DFT results

tetragonal CaRh4P2 (P42/mnm) by r2SCAN => energy above hull 44 meV/atom, cohesive energy 5.24 eV/atom, states at Fermi level 0.45 per eV per atom, unenhanced Sommerfeld coefficient 7.35 mJ/(mol K²), density 8.12 g/cm³
monoclinic ZrNbSe4 (P2/m), 2D slab, 1 ML by PBEsol+DMFT => electronic heat capacity coefficient γ 6.774 mJ/(mol K²)
orthorhombic Nb5Rh (Cmmm) by r2SCAN => energy above hull 25 meV/atom, cohesive energy 6.46 eV/atom, states at Fermi level 0.78 per eV per atom, unenhanced Sommerfeld coefficient 11.10 mJ/(mol K²), density 9.14 g/cm³
tetragonal CuCdBeAlTe4 (I-4) by first-order quasi-harmonic phonons in HSE06 (with r2SCAN's k-mesh correction) => mean linear thermal expansion at 300 K by HSE06 9.2 10⁻⁶/K, mean linear thermal expansion from 300 to 1000 K by HSE06 9.9 10⁻⁶/K, mean Grüneisen parameter at 300 K by HSE06 0.99, thermal pressure coefficient at 300 K by HSE06 1.36 MPa/K, Reuss bulk modulus at 300 K by HSE06 48.5 GPa, heat capacity at constant pressure at 300 K by HSE06 186.4 J/(mol K)
tetragonal MgHfIrPt (I-4m2) by r2SCAN => energy above hull 23 meV/atom, cohesive energy 6.18 eV/atom, states at Fermi level 0.23 per eV per atom, unenhanced Sommerfeld coefficient 2.16 mJ/(mol K²), density 14.97 g/cm³, formation energy with spin-orbit coupling -0.949 eV/atom
tetragonal HfNiPd2 (P4/mmm) by r2SCAN => energy above hull 62 meV/atom, cohesive energy 5.50 eV/atom, states at Fermi level 0.13 per eV per atom, unenhanced Sommerfeld coefficient 1.24 mJ/(mol K²), density 12.63 g/cm³, formation energy with spin-orbit coupling -0.695 eV/atom
monoclinic Sc4CNS2 (P2/m) by r2SCAN => energy above hull 24 meV/atom, cohesive energy 6.16 eV/atom, states at Fermi level 0.24 per eV per atom, unenhanced Sommerfeld coefficient 4.56 mJ/(mol K²), density 3.80 g/cm³
Ca2AgSn3 (Cm) by r2SCAN => energy above hull 80 meV/atom, cohesive energy 3.28 eV/atom, states at Fermi level 0.39 per eV per atom, unenhanced Sommerfeld coefficient 5.58 mJ/(mol K²), density 5.69 g/cm³, formation energy with spin-orbit coupling -0.477 eV/atom